LaLiSTe (space group R-3m) | PET-OMat-S (machine-learned potential) | lowest zone-center optical phonon frequency (negative if imaginary) 49.97 cm-1
Tl2GeCl4 (space group I4/mmm) | r2SCAN+rVV10 | Tl 6s orbital occupancy per atom 2.0 | occupied Tl 6s band centre relative to the VBM -5.14 eV | Tl 6p orbital occupancy per atom 0.6 | Ge 4s orbital occupancy per atom 1.9 | occupied Ge 4s band centre relative to the VBM -6.80 eV | Ge 4p orbital occupancy per atom 1.6
SrRhPdSn2 (space group P4/nmm) | r2SCAN | imaginary part of the interband dielectric function at 0.5 eV 77 | imaginary part of the interband dielectric function at 0.75 eV 57 | imaginary part of the interband dielectric function at 1 eV 38 | imaginary part of the interband dielectric function at 1.25 eV 21 | imaginary part of the interband dielectric function at 1.5 eV 13 | imaginary part of the interband dielectric function at 2 eV 9.6
TaNi2B2 (space group I4/mmm) | r2SCAN | cell volume per atom 9.6 Å^3/atom
Hf2MoC2N (space group Imm2) | r2SCAN+SOC | DOS within ~0.2 eV of EF 0.352 states/eV per atom
Zr3VCo8 (space group R3m) | r2SCAN | electronic density of states at the Fermi level N(EF) 0.95 per eV per atom
Ba2TeSe2 (space group I4/mmm), selenium-site bromine (BrSe) | r2SCAN+rVV10 with HSE06 band edges | (1+/0) donor level above the valence band 0.95 eV | (1+/0) donor level below the conduction band 1.02 eV
ZnS (space group P63mc), at 2.5 GPa | r2SCAN+D3(BJ) | average high-frequency dielectric constant 5.433 | long-wavelength refractive index n∞ averaged over polarisation directions 2.331 | extraordinary minus ordinary refractive index 0.003 [experiment: ZnS (wurtzite, P63mc) at ambient pressure: size of the birefringence 0.004 (single crystal, at 1400 nm); ZnS (zincblende, F-43m) at ambient pressure: electronic permittivity 5.07, refractive index 2.37 (average index)]